r²SCAN gives BiNbO6Ti [Pna2_1] a unit cell volume of 443.5 Å³, a number of formula units Z of 4 and a volume per atom of 12.32 Å³. GGA-PBE gives Ba2Bi3F13 [P1] a unit-cell volume of 301.9 Å³, a number of formula units Z of 1 and a volume per atom of 16.77 Å³. r²SCAN predicts that CaIrSn2 [Cmcm] has a unit cell volume of 356.0 Å³ and a number of atoms in the cell of 16. GGA-PBEsol gives distrontium cuprate [Immm] a conventional cell volume of 171.3 Å³, a number of atoms in the cell of 12 and a volume per atom of 14.27 Å³. r²SCAN predicts that SrAgIn11 [C2/m] has a unit cell volume of 697.8 Å³ and a number of formula units Z of 2. GGA-PBE gives GeMnY [Pnma] a unit cell volume of 232.7 Å³, a number of formula units Z of 4 and a volume per atom of 19.39 Å³. r2SCAN+rVV10 gives BaCu2Sb3 [I4/mmm] a cell volume V (Z = 4) of 590.6 Å³. r2SCAN+rVV10 gives FO10Sb2Ta3 [P1] a unit cell volume of 236.3 Å³ and a number of formula units Z of 1. optB88-vdW predicts that ordered Mg0.5Zn0.5O [P4/mmm] has a unit cell volume (4 atoms) of 39.31 Å³ and a volume per atom of 9.829 Å³. r2SCAN+rVV10 gives MnSe12VW4 [Amm2] a cell volume (Z = 2) of 730.4 Å³ and a volume per atom of 20.29 Å³. rVV10 predicts that copper(I) iodide [Cmme] has a cell volume of 246.3 Å³ and a number of formula units Z of 4. r2SCAN+U+rVV10 gives Br4FePd [I-4] a conventional cell volume of 337.1 Å³, a number of formula units Z of 2 and a volume per atom of 28.09 Å³. MACE-MPA-0 (machine-learned potential) predicts that rock-salt yttrium bismuthide has a volume of the unit cell of 256.0 Å³, a number of formula units Z of 4 and a volume per atom of 32.00 Å³. DFT-LDA gives heazlewoodite (nickel subsulfide) a volume of the unit cell (hexagonal axes) of 186.9 Å³ and a number of atoms in the cell of 15. GGA-PBEsol gives B4 magnesium sulfide a cell volume V of 90.04 Å³, a number of atoms in the cell of 4 and a volume per atom of 22.51 Å³. r²SCAN gives Ca2Ga6Pd [C2/m] a unit cell volume of 344.0 Å³ and a number of formula units Z of 2. r2SCAN+U predicts that NaBaCeCl6 [P-31c] has a volume of the conventional unit cell of 588.1 Å³, a number of atoms in the cell of 18 and a volume per atom of 32.67 Å³. GGA-PBE gives Si4Ge3C [P-43m] a unit-cell volume of 147.5 Å³ and a number of formula units Z of 1. DFT-LDA predicts that LaRhH6 [R-3m] has a unit cell volume (hexagonal axes) of 206.8 Å³ and a number of formula units Z of 3. BEEF-vdW gives EuGeLi2S4 [I-42m] a unit cell volume (Z = 2) of 340.2 Å³. AM05 gives In4Ga2Sb3As3 [P3m1] a conventional cell volume (12 atoms) of 356.7 Å³. PET-OMAD-S (machine-learned potential) predicts that AlO6ScY2 [P4/mmm] has a unit cell volume of 112.4 Å³, a number of formula units Z of 1 and a volume per atom of 11.24 Å³. r²SCAN gives CaCuP2O7 [P21/c] a cell volume (Z = 4) of 517.9 Å³. HSE predicts that rutile SnO2 [P42/mnm] has a cell volume V of 72.33 Å³ and a number of atoms in the cell of 6. r2SCAN+rVV10 predicts that Ru3CoAl4 [I4/mmm] has a volume of the conventional unit cell (16 atoms) of 203.8 Å³ and a volume per atom of 12.74 Å³. r2SCAN+rVV10 predicts that RbLiSn2 [I41/acd] has a conventional cell volume of 2458 Å³ and a number of formula units Z of 16. HSE predicts that KNaO6Zr2 [Cm] has a volume of the unit cell (20 atoms) of 281.7 Å³. r²SCAN gives CoPdZrSi2 [F222] a volume of the conventional unit cell of 290.1 Å³ and a number of atoms in the cell of 20. GGA-PBEsol predicts that YScPd2Ga2 [P-3m1] has a unit-cell volume (6 atoms) of 108.6 Å³ and a volume per atom of 18.10 Å³. GGA-PBEsol predicts that CsHO [Cmc21] (remark: doubtful: it relaxed to a cell whose proportions differ from the given one's by over 8%) has a cell volume V (12 atoms) of 209.8 Å³ and a volume per atom of 17.49 Å³. SCAN gives As3GaIn3Sb [Pm] a unit cell volume of 226.7 Å³ and a number of formula units Z of 1. r²SCAN predicts that BaBi4Ca4S2Sr3 [Amm2] has a cell volume of 972.5 Å³ and a number of formula units Z of 2.